First-principles data

CTe₂ (P6₃/mmc) was studied in rev-vdW-DF2 (remark: doubtful: it includes the strain energy of another functional's geometry), where its total-energy difference E − E_Ibam equals 299.9 meV atom⁻¹.